Calculated properties

We ran r²SCAN on BaCa2CuF8 [P-1] and found that its elastic constant C11 is 111 GPa, its elastic constant C12 is 56.4 GPa, its elastic constant C13 is 51.1 GPa, its elastic constant C22 is 89.5 GPa, its elastic constant C23 is 42.6 GPa and its elastic constant C33 is 103 GPa.

When KSn2Se4 [Cm] is calculated with r²SCAN+rVV10, the elastic constant C44 is 5.7 GPa, the elastic constant C55 is 5.7 GPa, the elastic constant C66 is 10.9 GPa, the elastic constant C15 is 0.0 GPa, the elastic constant C25 is -2.4 GPa and the elastic constant C35 is -1.7 GPa.

We ran r²SCAN+rVV10 on AuCsSe [Cmcm] and found that its elastic constant C44 is 14.2 GPa, its elastic constant C55 is 2.5 GPa and its elastic constant C66 is 0.4 GPa.

We ran r²SCAN on AuGe2In6 [P-62m] and found that its elastic constant C11 is 67.5 GPa, its elastic constant C12 is 62.7 GPa, its elastic constant C13 is 44.8 GPa, its elastic constant C33 is 70.9 GPa and its elastic constant C44 is 16.6 GPa.

When Ba5Ga4S7Te4 [Imm2] is calculated with r²SCAN+rVV10 and r²SCAN, the elastic constant C11 is 84.7 GPa, the elastic constant C12 is 30.6 GPa, the elastic constant C13 is 22.2 GPa, the elastic constant C22 is 52.0 GPa, the elastic constant C23 is 27.3 GPa and the elastic constant C33 is 62.6 GPa.

We ran r²SCAN+rVV10 on C28H22Cl4N2Pt [P-1] and found that its elastic constant C44 is 3.9 GPa, its elastic constant C55 is 6.0 GPa, its elastic constant C66 is 5.2 GPa, its elastic constant C14 is -0.7 GPa, its elastic constant C15 is -1.1 GPa and its elastic constant C16 is -1.5 GPa.

When AsCa2MnO6 [P21/m] is calculated with r²SCAN+U, the elastic constant C44 is 121 GPa, the elastic constant C55 is 60.2 GPa, the elastic constant C66 is 91.3 GPa, the elastic constant C15 is 16.9 GPa, the elastic constant C25 is 9.8 GPa and the elastic constant C35 is 26.6 GPa.

When N2O4 [P21/c] is calculated with r²SCAN+rVV10, the elastic constant C44 is 14.1 GPa, the elastic constant C55 is 7.1 GPa, the elastic constant C66 is 4.4 GPa, the elastic constant C15 is 0.6 GPa, the elastic constant C25 is -2.1 GPa and the elastic constant C35 is 0.0 GPa.

We ran r²SCAN+rVV10 on C4H6ClLiO6 [P-1] and found that its elastic constant C24 is -0.8 GPa, its elastic constant C25 is -1.3 GPa, its elastic constant C26 is 3.4 GPa, its elastic constant C34 is 1.9 GPa, its elastic constant C35 is 5.8 GPa and its elastic constant C36 is 1.9 GPa.

We ran r²SCAN+U on CrLa2MgO6 [P-1] and found that its elastic constant C24 is -29.9 GPa, its elastic constant C25 is 14.9 GPa, its elastic constant C26 is 7.8 GPa, its elastic constant C34 is -1.5 GPa, its elastic constant C35 is -6.4 GPa and its elastic constant C36 is 10.2 GPa.

We ran r²SCAN+rVV10 on La2SrTe3 [Immm] and found that its elastic constant C44 is 14.1 GPa, its elastic constant C55 is 61.7 GPa and its elastic constant C66 is 14.4 GPa.

When MnPdRhS4 [Imma] is calculated with r²SCAN, the elastic constant C44 is 26.5 GPa, the elastic constant C55 is 24.8 GPa and the elastic constant C66 is 24.6 GPa.